DFT results

harmonic phonons (r2SCAN+U, with PBE+U's Born charges) predicts that F₆HgMn (space group R-3) has a lattice vibrational entropy at 298 K from r²SCAN+U harmonic phonons of 217.6 J/(mol K), a r2SCAN+U frequency of the lowest cell-doubling zone-boundary phonon (imaginary modes listed as negative) of 27 cm-1, a first phononic bandgap edge ratio f_upper/f_lower from r2SCAN+U (1 when there is no gap) of 1.15, a r2SCAN+U maximum zone-center phonon frequency without the nonanalytic correction of 606 cm-1, a largest imaginary phonon frequency (r2SCAN+U, reported as negative, 0 if none) of 0 cm-1 and a lowest q = 0 optical phonon wavenumber at the r2SCAN+U level (negative for an unstable mode) of 105 cm-1.

harmonic phonons (r2SCAN+U, with PBE+U's Born charges) predicts that F₆NiSn (space group R-3) has a lattice vibrational entropy at 298 K from r²SCAN+U harmonic phonons of 186.4 J/(mol K), a r2SCAN+U frequency of the lowest cell-doubling zone-boundary phonon (imaginary modes listed as negative) of 67 cm-1, a first phononic bandgap edge ratio f_upper/f_lower from r2SCAN+U (1 when there is no gap) of 1.26, a r2SCAN+U maximum zone-center phonon frequency without the nonanalytic correction of 618 cm-1, a largest imaginary phonon frequency (r2SCAN+U, reported as negative, 0 if none) of 0 cm-1 and a lowest q = 0 optical phonon wavenumber at the r2SCAN+U level (negative for an unstable mode) of 134 cm-1.

harmonic phonons (r2SCAN+U, with PBEsol+U's Born charges) gives Li₂Ni₂O₅Ti (space group C2) a lattice vibrational entropy at 298 K from r²SCAN+U harmonic phonons of 164 J/(mol K), a r2SCAN+U frequency of the lowest cell-doubling zone-boundary phonon (imaginary modes listed as negative) of 52 cm-1, a first phononic bandgap edge ratio f_upper/f_lower from r2SCAN+U (1 when there is no gap) of 1, a r2SCAN+U maximum zone-center phonon frequency without the nonanalytic correction of 747 cm-1, a largest imaginary phonon frequency (r2SCAN+U, reported as negative, 0 if none) of 0 cm-1 and a lowest q = 0 optical phonon wavenumber at the r2SCAN+U level (negative for an unstable mode) of 102 cm-1.